At the r2SCAN with HSE06 band edges level, Cl on O's site in SrZr4(PO4)6 in R-3 (site 18f at 0.06 0.22 0.4, in the growth that favours it most) shows a defect formation energy ΔH$_D$,q (q = +1, E$_F$ = E$_V$) of -2.23 eV, a defect formation energy ΔH$_D$,q (q = 0, E$_F$ = E$_V$) of 2.61 eV and a defect formation energy ΔH$_D$,q (q = -1, E$_F$ = E$_V$) of 6.24 eV. At the r2SCAN with HSE06 band edges level, a hydrogen interstitial defect (H$_{\mathrm{i}}$) in Zn$_4$B$_6$O$_{13}$ in I$\bar{4}$3m, cubic (at the chemical potential limit most favorable to the defect) shows a defect formation energy ΔH$_D$,q (q = +1, E$_F$ = E$_V$) of -1.64 eV, a defect formation energy ΔH$_D$,q (q = 0, E$_F$ = E$_V$) of 3.16 eV and a defect formation energy ΔH$_D$,q (q = -1, E$_F$ = E$_V$) of 6.51 eV. At the r2SCAN with HSE06 band edges level, a manganese dopant on a zinc site (MnZn) in ZnAlAsS in R3m, rhombohedral (at the chemical potential limit most favorable to the defect) shows a defect formation energy ΔH$_D$,q (q = -1, E$_F$ = E$_V$) of 2.71 eV. At the r2SCAN+rVV10 with HSE06 band edges level, a fluorine dopant on a tellurium site (FTe) in BaMgTe$_2$ in Pnma, orthorhombic (Wyckoff 4c, x = 0.13, y = 0.25, z = 0.75, in the chemical potential limit that most favors the defect) (remark: further charges may be stable) shows a defect formation energy ΔH$_D$,q (q = +1, E$_F$ = E$_V$) of -0.45 eV and a defect formation energy ΔH$_D$,q (q = -1, E$_F$ = E$_V$) of 3.35 eV. At the r2SCAN+rVV10 with HSE06 band edges level, As vacancy in CsAs2Se3 in Pnma (site 4c at 0.49 0.25 0.78, in the growth that favours it most) shows a defect formation energy ΔH$_D$,q (q = -1, E$_F$ = E$_V$) of 2.23 eV, a defect formation energy ΔH$_D$,q (q = -2, E$_F$ = E$_V$) of 3.58 eV and a defect formation energy ΔH$_D$,q (q = -3, E$_F$ = E$_V$) of 4.92 eV. At the r2SCAN with HSE06 band edges level, an oxygen dopant on a sulfur site (OS) in hexagonal gallium(III) sulfide (Wyckoff 6a (0.01, 0.67, 0.71), at the chemical potential limit that most favors the defect) shows a defect formation energy ΔH$_D$,q (q = +2, E$_F$ = E$_V$) of 1.31 eV, a defect formation energy ΔH$_D$,q (q = +1, E$_F$ = E$_V$) of 0.33 eV, a defect formation energy ΔH$_D$,q (q = 0, E$_F$ = E$_V$) of 0.52 eV, a defect formation energy ΔH$_D$,q (q = -1, E$_F$ = E$_V$) of 3.72 eV and a defect formation energy ΔH$_D$,q (q = -2, E$_F$ = E$_V$) of 6.39 eV. According to r2SCAN with HSE06 band edges, interstitial H in MgMo3S4 in P-1 (in the growth that favours it most) has a defect formation energy ΔH$_D$,q (q = +1, E$_F$ = E$_V$) of 0.57 eV, a defect formation energy ΔH$_D$,q (q = 0, E$_F$ = E$_V$) of 2.43 eV and a defect formation energy ΔH$_D$,q (q = -1, E$_F$ = E$_V$) of 3.70 eV. According to r2SCAN with HSE06 band edges, a strontium vacancy defect (VSr) in SrAl$_2$GeO$_6$ in C2/c, monoclinic (at the chemical potential limit most favorable to the defect) (remark: further charges may be stable) has a defect formation energy ΔH$_D$,q (q = -1, E$_F$ = E$_V$) of 5.50 eV and a defect formation energy ΔH$_D$,q (q = -2, E$_F$ = E$_V$) of 7.67 eV. At the r2SCAN with HSE06 band edges level, Mg on Al's site in ZnGaAlO4 in Imma (in the growth that favours it most) (remark: further charges may be stable) shows a defect formation energy ΔH$_D$,q (q = 0, E$_F$ = E$_V$) of 1.86 eV and a defect formation energy ΔH$_D$,q (q = -1, E$_F$ = E$_V$) of 2.78 eV. At the r2SCAN with HSE06 band edges level, an indium vacancy defect (VIn) in In$_7$GeIrO$_8$ in F$\bar{4}$3m, cubic (24g site at (0.5, 0.25, 0.25), under growth conditions most favorable to the defect) shows a defect formation energy ΔH$_D$,q (q = -1, E$_F$ = E$_V$) of 4.28 eV and a defect formation energy ΔH$_D$,q (q = -2, E$_F$ = E$_V$) of 6.65 eV. According to r2SCAN with HSE06 band edges, a phosphorus dopant on a silicon site (PSi) in Cu$_2$ZnSiTe$_2$S$_2$ in C2, monoclinic (at the chemical potential limit most favorable to the defect) has a defect formation energy ΔH$_D$,q (q = +1, E$_F$ = E$_V$) of 1.29 eV, a defect formation energy ΔH$_D$,q (q = 0, E$_F$ = E$_V$) of 2.18 eV, a defect formation energy ΔH$_D$,q (q = -1, E$_F$ = E$_V$) of 3.31 eV, a defect formation energy ΔH$_D$,q (q = -2, E$_F$ = E$_V$) of 5.30 eV and a defect formation energy ΔH$_D$,q (q = -3, E$_F$ = E$_V$) of 7.50 eV. According to r2SCAN with HSE06 band edges, a fluorine dopant on a sulfur site (FS) in CuPt$_2$S$_4$ in P2/m, monoclinic (Wyckoff position 2m at (0.25, 0, 0.76), chemical-potential limit giving the lowest defect formation energy) has a defect formation energy ΔH$_D$,q (q = +1, E$_F$ = E$_V$) of 0.57 eV and a defect formation energy ΔH$_D$,q (q = 0, E$_F$ = E$_V$) of 1.47 eV. According to r2SCAN with HSE06 band edges, interstitial Sb in wurtzite-derived Mg2SbN3 in Cmc21 (in equilibrium with the phases into which the crystal would decompose) (remark: further charges may be stable) has a defect formation energy ΔH$_D$,q (q = +1, E$_F$ = E$_V$) of 4.75 eV. At the r2SCAN with HSE06 band edges level, As on P's site in FeSi4P4 in P1 (site 1a at 0.63 0.4 0.12, in the growth that favours it most) shows a defect formation energy ΔH$_D$,q (q = 0, E$_F$ = E$_V$) of 0.25 eV. According to r2SCAN+rVV10 with HSE06 band edges, a Ho dopant on an Ag site in NbAg₃S₄ in P4̄3m (at the chemical potential limit most favorable to the defect) has a defect formation energy ΔH$_D$,q (q = +1, E$_F$ = E$_V$) of 2.40 eV, a defect formation energy ΔH$_D$,q (q = 0, E$_F$ = E$_V$) of 3.49 eV and a defect formation energy ΔH$_D$,q (q = -2, E$_F$ = E$_V$) of 8.89 eV. At the r2SCAN+rVV10 with HSE06 band edges level, a Co dopant on a Nd site in NdKS₂ in R3̄m (at the chemical potential limit most favorable to the defect) shows a defect formation energy ΔH$_D$,q (q = +4, E$_F$ = E$_V$) of -0.20 eV, a defect formation energy ΔH$_D$,q (q = +3, E$_F$ = E$_V$) of 0.26 eV, a defect formation energy ΔH$_D$,q (q = +2, E$_F$ = E$_V$) of 0.82 eV, a defect formation energy ΔH$_D$,q (q = +1, E$_F$ = E$_V$) of 1.43 eV, a defect formation energy ΔH$_D$,q (q = 0, E$_F$ = E$_V$) of 2.28 eV and a defect formation energy ΔH$_D$,q (q = -1, E$_F$ = E$_V$) of 3.26 eV. According to r2SCAN+rVV10 with HSE06 band edges, Ge on Pd's site in PdGeS3 in C2/m (in the growth that favours it most) (remark: further charges may be stable) has a defect formation energy ΔH$_D$,q (q = +2, E$_F$ = E$_V$) of -0.34 eV, a defect formation energy ΔH$_D$,q (q = +1, E$_F$ = E$_V$) of -0.26 eV and a defect formation energy ΔH$_D$,q (q = 0, E$_F$ = E$_V$) of 0.60 eV. According to r2SCAN with HSE06 band edges, F on O's site in orthorhombic CaZrO3 in Pnma (site 8d at 0.2 0.56 0.7, in the growth that favours it most) (remark: further charges may be stable) has a defect formation energy ΔH$_D$,q (q = +1, E$_F$ = E$_V$) of -3.95 eV, a defect formation energy ΔH$_D$,q (q = 0, E$_F$ = E$_V$) of 1.42 eV and a defect formation energy ΔH$_D$,q (q = -1, E$_F$ = E$_V$) of 7.36 eV. According to r2SCAN with HSE06 band edges, a copper vacancy defect (Va$_{\mathrm{Cu}}$) in CuMgVO$_4$ in Cmcm, orthorhombic (at the chemical potential limit most favorable to the defect) (remark: further charges may be stable) has a defect formation energy ΔH$_D$,q (q = 0, E$_F$ = E$_V$) of 0.65 eV and a defect formation energy ΔH$_D$,q (q = -1, E$_F$ = E$_V$) of 1.19 eV. According to r2SCAN+rVV10 with HSE06 band edges, an antimony dopant on a germanium site (SbGe) in Cu$_2$CdGeTe$_3$S in Cm, monoclinic (at the chemical potential limit most favorable to the defect) has a defect formation energy ΔH$_D$,q (q = +1, E$_F$ = E$_V$) of 0.60 eV, a defect formation energy ΔH$_D$,q (q = 0, E$_F$ = E$_V$) of 1.15 eV and a defect formation energy ΔH$_D$,q (q = -1, E$_F$ = E$_V$) of 1.95 eV. At the r2SCAN with HSE06 band edges level, C on P's site in chalcopyrite InGaP2 in I-42d (in the growth that favours it most) shows a defect formation energy ΔH$_D$,q (q = 0, E$_F$ = E$_V$) of 2.88 eV and a defect formation energy ΔH$_D$,q (q = -1, E$_F$ = E$_V$) of 2.92 eV. According to r2SCAN with HSE06 band edges, a germanium interstitial (Ge$_{\mathrm{i}}$) in Ge(SO$_3$)$_2$ in P2$_1$/c, monoclinic (at the chemical potential limit most favorable to the defect) (remark: further charges may be stable) has a defect formation energy ΔH$_D$,q (q = +2, E$_F$ = E$_V$) of -1.35 eV, a defect formation energy ΔH$_D$,q (q = +1, E$_F$ = E$_V$) of 2.20 eV and a defect formation energy ΔH$_D$,q (q = 0, E$_F$ = E$_V$) of 4.95 eV. According to r2SCAN with HSE06 band edges, a potassium dopant on a barium site (KBa) in barium yttrium tantalate in Fm$\bar{3}$m, cubic (at the chemical potential limit most favorable to the defect) (remark: The perfect crystal gains by a distortion that a defect or a carrier set off in another calculation, so it is probably unstable at 0 K, and these numbers are for the undistorted form) has a defect formation energy ΔH$_D$,q (q = -1, E$_F$ = E$_V$) of 1.79 eV. According to r2SCAN with HSE06 band edges, a magnesium dopant on a gallium site (MgGa) in NaLaGa$_4$S$_8$ in Fddd, orthorhombic (32h site at (0.09, 0.3, 0.25), under the most favorable growth conditions for the defect) has a defect formation energy ΔH$_D$,q (q = +1, E$_F$ = E$_V$) of 1.39 eV, a defect formation energy ΔH$_D$,q (q = 0, E$_F$ = E$_V$) of 1.51 eV and a defect formation energy ΔH$_D$,q (q = -1, E$_F$ = E$_V$) of 2.17 eV. At the r2SCAN+rVV10 with HSE06 band edges level, a hydrogen interstitial defect (H$_{\mathrm{i}}$) in HgCd$_2$Se$_3$ in Cc, monoclinic (at the chemical potential limit most favorable to the defect) shows a defect formation energy ΔH$_D$,q (q = +1, E$_F$ = E$_V$) of 0.76 eV and a defect formation energy ΔH$_D$,q (q = 0, E$_F$ = E$_V$) of 1.69 eV. At the r2SCAN with HSE06 band edges level, Mn on Y's site in SrY2O4 in Cmcm (in the growth that favours it most) (remark: further charges may be stable) shows a defect formation energy ΔH$_D$,q (q = -1, E$_F$ = E$_V$) of 4.15 eV. According to r2SCAN with HSE06 band edges, a hydrogen interstitial defect (H$_{\mathrm{i}}$) in 2H-silver cobalt oxide in P6$_3$/mmc, hexagonal (at the chemical potential limit most favorable to the defect) has a defect formation energy ΔH$_D$,q (q = +1, E$_F$ = E$_V$) of 0.37 eV, a defect formation energy ΔH$_D$,q (q = 0, E$_F$ = E$_V$) of 2.52 eV and a defect formation energy ΔH$_D$,q (q = -1, E$_F$ = E$_V$) of 5.78 eV. At the r2SCAN with HSE06 band edges level, an oxygen vacancy defect (VO) in magnesium chromate in Cmcm, orthorhombic (Wyckoff position 8f (0, 0.25, 0.04), chemical potentials set by the host's decomposition products) (remark: further charges may be stable) shows a defect formation energy ΔH$_D$,q (q = +2, E$_F$ = E$_V$) of -1.63 eV and a defect formation energy ΔH$_D$,q (q = +1, E$_F$ = E$_V$) of 0.07 eV. According to r2SCAN with HSE06 band edges, Mg on Li's site in LiInMo3O8 in P3m1 (in the growth that favours it most) (remark: further charges may be stable) has a defect formation energy ΔH$_D$,q (q = +1, E$_F$ = E$_V$) of -1.19 eV. At the r2SCAN+rVV10 with HSE06 band edges level, a molybdenum dopant on a tungsten site (MoW) in 2H-tungsten disulfide in P6$_3$/mmc, hexagonal (at the chemical potential limit most favorable to the defect) shows a defect formation energy ΔH$_D$,q (q = 0, E$_F$ = E$_V$) of -0.05 eV. At the r2SCAN+rVV10 with HSE06 band edges level, a tellurium antisite on the aluminum site (TeAl) in BaGaAlTe$_4$ in P4/nbm, tetragonal (at the chemical potential limit most favorable to the defect) shows a defect formation energy ΔH$_D$,q (q = +3, E$_F$ = E$_V$) of 1.23 eV, a defect formation energy ΔH$_D$,q (q = +1, E$_F$ = E$_V$) of 0.52 eV and a defect formation energy ΔH$_D$,q (q = -1, E$_F$ = E$_V$) of 2.94 eV. At the r2SCAN+rVV10 with HSE06 band edges level, a nitrogen dopant on a selenium site (NSe) in ordered Cd$_{0.25}$Zn$_{0.75}$Se in Amm2, orthorhombic (2b site (0.5, 0, 0.86), under growth conditions most favorable to the defect) (remark: further charges may be stable) shows a defect formation energy ΔH$_D$,q (q = +1, E$_F$ = E$_V$) of 3.65 eV, a defect formation energy ΔH$_D$,q (q = 0, E$_F$ = E$_V$) of 2.81 eV and a defect formation energy ΔH$_D$,q (q = -1, E$_F$ = E$_V$) of 2.89 eV.